DFT results

1. Cu2 Mg5 Sr1 (Immm): r2SCAN occupation n_3d per Cu atom 9.9, occupied Cu 3d band centre relative to EF -3.09 eV
2. In₂O₃ glass, palladium substitutional on indium (PdIn), mean over sites: HSE06 (remark: this method missed its lab check; a learned potential made the glass; often inside a band) vertical level position in the gap measured from EV, charge change 0 to -1 2.93 eV, vertical (Franck–Condon) 0 → -1 transition level below the CBM -0.78 eV
3. Ba3 Cl1 In1 Se4 (I4/mcm): r2SCAN+rVV10 average atomic basin volume of barium from Bader analysis 27.0 Å3, average atomic basin volume of indium from Bader analysis 19.0 Å3, average atomic basin volume of selenium from Bader analysis 36.3 Å3, average atomic basin volume of chlorine from Bader analysis 30.2 Å3
4. Co1 Ga1 Te5 Y1 (P4/nmm): r2SCAN+rVV10 V/N 25 Å^3/atom